Simulation summary

At the r2SCAN+rVV10 level, MgRb$_{2}$P$_{2}$Se$_{6}$ [P2$_{1}$/c] shows a cell volume V (Z = 2) of 628.1 Å³ and a volume per atom of 28.55 Å³.
At the r²SCAN level, cubic perovskite AlYO$_{3}$ [Pm-3m] shows a cell volume V (Z = 1) of 49.88 Å³ and a volume per atom of 9.976 Å³.
According to PBEsol, NiRh$_{2}$Cs$_{2}$S$_{4}$ [Cmme] has a cell volume V (Z = 4) of 874.1 Å³.
According to PBE, Cu$_{9}$V$_{2}$Zr [R-3m] has a cell volume V (hexagonal axes, Z = 3) of 490.3 Å³.
According to r²SCAN, Pt$_{3}$Gd [Pm-3m] has a cell volume V (4 atoms) of 69.88 Å³.
At the HSE06 level, Bi$_{2}$LaSb [C2/m] shows a cell volume V of 240.7 Å³ and a number of formula units Z of 2.
According to optB88-vdW, ZnBa$_{3}$P$_{2}$O [P4/mmm] has a cell volume V of 217.1 Å³ and a number of atoms in the cell of 7.
At the PET-OMat-S (machine-learned potential) level, Ga$_{2}$Ni$_{2}$RuCuV$_{2}$ [C222] shows a cell volume V of 205.0 Å³, a number of atoms in the cell of 16 and a volume per atom of 12.81 Å³.
At the vdW-DF2 level, Ti$_{2}$SiC [R3m] shows a cell volume V (hexagonal axes) of 164.5 Å³ and a number of formula units Z of 3.
According to r²SCAN, In$_{3}$TlNa$_{2}$ [R-3m] has a cell volume V (hexagonal axes) of 505.3 Å³ and a number of atoms in the cell of 18.
At the vdW-DF3-opt2 level, NbS$_{2}$Cl$_{2}$ [C2/m] shows a cell volume V of 426.0 Å³ and a number of atoms in the cell of 20.
At the r2SCAN+rVV10 level, AgCaSF [R-3m] shows a cell volume V (hexagonal axes, Z = 6) of 427.9 Å³.
According to rSCAN, wurtzite LiBr has a cell volume V of 100.8 Å³ and a number of formula units Z of 2.
According to PET-MAD-S 1.6 (machine-learned potential), PbCdSe2 [C2/m] has a cell volume V (16 atoms) of 418.0 Å³ and a volume per atom of 26.12 Å³.
According to r2SCAN+U, inverse spinel Al$_{2}$NiO$_{4}$ [Imma] has a cell volume V (Z = 4) of 260.1 Å³ and a volume per atom of 9.290 Å³.
At the r²SCAN level, NiCaF$_{6}$ [R-3] shows a cell volume V (hexagonal axes, Z = 3) of 306.6 Å³.
According to GFN1-xTB (tight binding), rock-salt InP has a cell volume V (8 atoms) of 160.8 Å³.
According to PBE+D3(BJ), Pt$_{3}$VSe$_{8}$ [P-3m1] has a cell volume V (12 atoms) of 239.6 Å³.
According to PBEsol, YZn4Ga2 [Cmmm] has a cell volume V of 231.7 Å³ and a number of atoms in the cell of 14.
At the BEEF-vdW level, BaRhSnGe2 [I4mm] shows a cell volume V of 239.3 Å³ and a number of atoms in the cell of 10.
According to LDA, SeS [P4/mmm] has a cell volume V of 37.42 Å³ and a number of atoms in the cell of 2.
At the HSE12s level, Nb$_{2}$Cu$_{3}$O$_{8}$ [P-1] (remark: not the ground state) shows a cell volume V of 148.5 Å³ and a number of atoms in the cell of 13.
At the rev-vdW-DF2 level, ZnCuScMg [F-43m] shows a cell volume V of 272.1 Å³ and a number of formula units Z of 4.
According to r²SCAN, AuRb$_{3}$I$_{2}$ [I4/mmm] has a cell volume V (Z = 2) of 578.3 Å³ and a volume per atom of 48.20 Å³.
According to r²SCAN, CuCo$_{2}$Hf$_{3}$ [P4/mmm] has a cell volume V of 97.14 Å³ and a number of formula units Z of 1.
According to rev-vdW-DF2, Sn$_{3}$GeO$_{4}$ [Cm] has a cell volume V (16 atoms) of 273.0 Å³ and a volume per atom of 17.06 Å³.
According to r²SCAN, Zn$_{2}$AgSc$_{3}$ [P4/mmm] has a cell volume V of 113.7 Å³, a number of atoms in the cell of 6 and a volume per atom of 18.95 Å³.
According to PBEsol, V6CoRh [Pm-3] has a cell volume V of 101.1 Å³ and a number of formula units Z of 1.
According to MACE-MPA-0 (machine-learned potential), Mo5V3 [Cmmm] has a cell volume V (16 atoms) of 238.0 Å³.
According to PET-OMat-S (machine-learned potential), Rb2NbCl4Br2 [I4/mmm] has a cell volume V (Z = 2) of 587.4 Å³.
At the PBEsol level, MgZnO2 [Pm] shows a cell volume V (16 atoms) of 189.7 Å³.
At the r²SCAN level, Mo$_{3}$FeZnLiO$_{8}$ [R3m] shows a cell volume V (hexagonal axes, 84 atoms) of 906.4 Å³.